PBE+D3 predicts that In₂GaAl₂Sb₅ in R3m has a unit cell volume (hexagonal axes, 30 atoms) of 969.2 Å³ and a volume per atom of 32.31 Å³.
r2SCANh predicts that beta-GaAlO₃ has a unit cell volume of 195.2 Å³ and a number of formula units Z of 4.
WC predicts that rock salt LuSe has a unit cell volume (8 atoms) of 172.2 Å³.
r2SCAN predicts that PdAg₃ in Pm3̄m has a unit cell volume of 66.40 Å³ and a number of formula units Z of 1.
r2SCAN predicts that Hg₅SSe₄ in I4̄m2 has a unit cell volume (20 atoms) of 576.7 Å³.
N12 predicts that AgLaPd₂Al₂ in P3̄m1 has a unit cell volume (Z = 1) of 114.7 Å³.
r2SCAN predicts that MgTe₃ in P4̄2₁m has a unit cell volume (8 atoms) of 288.7 Å³.
r2SCAN predicts that Be3As2 in I-42d has a unit cell volume of 295.2 Å³, a number of atoms in the cell of 20 and a volume per atom of 14.76 Å³.
BEEF-vdW predicts that PdAgCuO4 in Imma has a unit cell volume (Z = 4) of 352.6 Å³.
WC predicts that altaite (PbTe) has a unit cell volume of 266.2 Å³ and a number of formula units Z of 4.
PET-OMat-S (machine-learned potential) gives NbRu₃ in I4/mmm a unit cell volume (8 atoms) of 119.1 Å³ and a volume per atom of 14.89 Å³.
MACE-MPA-0+D3(BJ) (machine-learned potential) predicts that Sb₂Si₃O₉ in P6₃/m has a unit cell volume of 387.7 Å³, a number of atoms in the cell of 28 and a volume per atom of 13.85 Å³.
PBEsol predicts that SrCaSb in I4/mmm has a unit cell volume of 401.1 Å³ and a number of formula units Z of 4.
r2SCANh predicts that La₂Zr₂O₇ pyrochlore has a unit cell volume (Z = 8) of 1258 Å³ and a volume per atom of 14.30 Å³.
r2SCAN gives YPdPb in F4̄3m a unit cell volume (Z = 4) of 299.9 Å³.
r2SCAN gives Sc₅MnCu₄ in P4/mmm (remark: doubtful) a unit cell volume of 173.7 Å³ and a number of formula units Z of 1.
HSE03 gives IrAl₃ in P6₃/mmc a unit cell volume of 121.8 Å³ and a number of formula units Z of 2.
PBEsol predicts that Na2CdSnTe4 in I-4 has a unit cell volume (Z = 2) of 597.3 Å³.
PET-MAD-S 1.6 (machine-learned potential) gives Ta₂ZnAl in Amm2 a unit cell volume of 128.8 Å³ and a number of atoms in the cell of 8.
SCAN+rVV10 gives BiAs2Te3 in P-3m1 a unit cell volume of 337.9 Å³ and a number of formula units Z of 2.
PBEsol predicts that Ni6ZnIn in P-6m2 has a unit cell volume of 94.09 Å³ and a number of atoms in the cell of 8.
r2SCAN gives RbKAu2 in Amm2 a unit cell volume of 274.3 Å³ and a number of formula units Z of 2.
PBEsol predicts that Cd₄SiS₆ in Cc has a unit cell volume of 999.1 Å³ and a number of formula units Z of 4.
r2SCAN predicts that NbCoSi in P4/nmm has a unit cell volume of 80.13 Å³ and a number of formula units Z of 2.